Computed values

compound	space group	case	theory	result
TlHgInCl6	No. 149	neutral Cl self-interstitial, supercell of 27 atoms	sX-LDA	computed HOMO-LUMO energy gap ΔEHL 2.312 eV; total magnetic moment per cell 1 Bohr magnetons; max. atomic spin moment ms 0.601 Bohr magnetons
orthorhombic zinc silicon nitride	-	Bi substitutional on Zn, on 1 of 8 sublattice sites	PBE0-1/3	computed HOMO-LUMO energy gap ΔEHL 2.470 eV; total magnetic moment per cell 1 Bohr magnetons; max. atomic spin moment ms 0.173 Bohr magnetons
Sn5Ge8C	No. 8	Si substitutional on Sn (site 5 of 5), on 1 of 15 sublattice sites	HSE12s	computed HOMO-LUMO energy gap ΔEHL 0.000 eV